DFT results

1. monoclinic C5H6ClNO4S2 in P21/c: r2SCAN+rVV10 distance between the nearest hydrogen and nitrogen atoms 1.03 Å, distance between the nearest carbon and hydrogen atoms 1.09 Å, distance between the nearest carbon and oxygen atoms 1.19 Å, distance between the nearest carbon and sulfur atoms 1.76 Å, distance between the nearest carbon and chlorine atoms 1.78 Å
2. orthorhombic BaSrPd2In4 in Amm2: r2SCAN meta-GGA distance between the nearest palladium and indium atoms 2.76 Å, distance between the nearest barium and palladium atoms 3.12 Å, distance between the nearest strontium and palladium atoms 3.12 Å
3. triclinic C10H16Br2N2Ni in P-1: r2SCAN+rVV10 distance between the nearest nitrogen and hydrogen atoms 1.03 Å, distance between the nearest hydrogen and carbon atoms 1.08 Å, distance between the nearest nitrogen and carbon atoms 1.34 Å, distance between the nearest nitrogen and nickel atoms 1.98 Å, distance between the nearest nickel and bromine atoms 2.49 Å
4. tetragonal Sc5RhPd4 in P4/mmm: r2SCAN meta-GGA distance between the nearest scandium and rhodium atoms 2.80 Å, distance between the nearest scandium and palladium atoms 2.84 Å
5. tetragonal MgGaTiO4 in P4122: r2SCAN+U distance between the nearest gallium and oxygen atoms 1.87 Å, distance between the nearest titanium and oxygen atoms 2.02 Å, distance between the nearest magnesium and oxygen atoms 2.06 Å
6. monoclinic K3Ca2NpO6 in C2/m: r2SCAN+U distance between the nearest neptunium and oxygen atoms 2.17 Å, distance between the nearest calcium and oxygen atoms 2.39 Å, distance between the nearest potassium and oxygen atoms 2.71 Å
7. tetragonal Li2Ta2Ir2GaAl in P-4m2: r2SCAN meta-GGA distance between the nearest iridium and aluminum atoms 2.64 Å, distance between the nearest lithium and gallium atoms 2.64 Å, distance between the nearest lithium and tantalum atoms 2.64 Å, distance between the nearest tantalum and iridium atoms 2.64 Å
8. tetragonal TiNi4P2 in P42/mnm: r2SCAN meta-GGA distance between the nearest nickel and phosphorus atoms 2.18 Å, distance between the nearest titanium and phosphorus atoms 2.67 Å